When amorphous As35Se65 is calculated with r2SCAN+rVV10 (remark: a learned potential made the glass), the density is 4.41 g/cm3.

When orthorhombic PdCa2As in Amm2, orthorhombic is calculated with r²SCAN, the density is 4.51 g/cm3, the atomization energy per atom is 3.76 eV atom⁻¹ and the electronic DOS g(E_F) is 0.566 per eV per atom.

We ran r2SCAN+rVV10 on orthorhombic InAgTeSe in I212121, orthorhombic and found that its density is 5.85 g/cm3, its energy relative to competing phases is 11 meV/atom and its atomization energy per atom is 3.14 eV atom⁻¹.

When Mg4La2PtZn in Amm2 is calculated with r²SCAN, the density is 5.496 g/cm3, the average nearest-neighbor distance is 2.836 angstrom, the lattice parameter a is 8.116 angstrom, the lattice constant b is 4.514 angstrom, the c is 10.48 angstrom and the mean distance d_avg of the 9 nearest atoms from the Zn site is 2.943 angstrom.

We ran r²SCAN on orthorhombic ordered Zr2.5Ti0.5N in Pmma, orthorhombic and found that its density is 6.34 g/cm3, its energy relative to competing phases is 9 meV/atom, its atomization energy per atom is 6.38 eV atom⁻¹ and its electronic DOS g(E_F) is 0.48 per eV per atom.

We ran r²SCAN on trigonal Ca3Se2Te in P-3m1, trigonal and found that its density is 3.973 g/cm3, its average nearest-neighbor distance is 3.024 angstrom, its lattice parameter a is 4.303 angstrom, its c is 10.57 angstrom and its mean distance d_avg of the 6 nearest atoms from the Ca site is 3.048 angstrom.

When amorphous 52.9SiO2-17.6B2O3-29.4GeO2 (mol%) is calculated with r2SCAN+rVV10 (remark: a learned potential made the glass), the density is 2.483 g/cm3, the elastic modulus is 44.586 GPa, the mean cation coordination number is 3.703, the mean bond length ⟨d⟩ is 1.594 angstrom and the formation energy is -2.516 eV atom⁻¹.

When BaAuGa in Pnma is calculated with r²SCAN, the density is 8.640 g/cm3, the average nearest-neighbor distance is 2.896 angstrom, the lattice parameter a is 7.932 angstrom, the lattice constant b is 5.029 angstrom, the c is 7.787 angstrom and the mean distance d_avg of the 16 nearest atoms from the Ba site is 3.608 angstrom.

When monoclinic W2CrTe2Se4 in Pc, monoclinic is calculated with r2SCAN+rVV10, the density is 8.22 g/cm3.

We ran r2SCAN+rVV10 on tetragonal CaHI in P4/nmm, tetragonal and found that its density is 3.97 g/cm3, its energy relative to competing phases is -33 meV/atom and its atomization energy per atom is 3.31 eV atom⁻¹. In the lab, CaHI (P4/nmm) shows a density of 3.65 g/cm³ (PbClF type, 298 K).

When hexagonal AlTi2N in P63/mmc, hexagonal is calculated with r²SCAN, the density is 4.35 g/cm3, the energy relative to competing phases is -41 meV/atom, the atomization energy per atom is 5.72 eV atom⁻¹ and the electronic DOS g(E_F) is 0.46 per eV per atom. As measured, it has a density of 4.3 g/cm³.

We ran r²SCAN on orthorhombic SnIrLa3 in Pnma, orthorhombic and found that its density is 7.80 g/cm3, its energy relative to competing phases is -16 meV/atom, its atomization energy per atom is 5.28 eV atom⁻¹ and its electronic DOS g(E_F) is 0.67 per eV per atom.